Calculated properties

Crystal & Space group & Method & Result \\
\hline
GeSiO$_4$ & Cmmm, orthorhombic & vdW-DF & cell volume 110.3 Å³; number of formula units Z 2 \\
titanium niobium nitride Ti$_5$NbN$_6$ & P$\bar{3}$m1, trigonal & vdW-DF3-opt1 & volume of the unit cell (Z = 1) 115.0 Å³ \\
TaSbO$_4$ & C2/c, monoclinic & r2SCAN & conventional cell volume (Z = 4) 328.6 Å³; volume per atom 13.69 Å³ \\
W$_2$SiC & Imm2, orthorhombic & PET-MAD-S 1.6 (machine-learned potential) & conventional cell volume 102.1 Å³; number of formula units Z 2 \\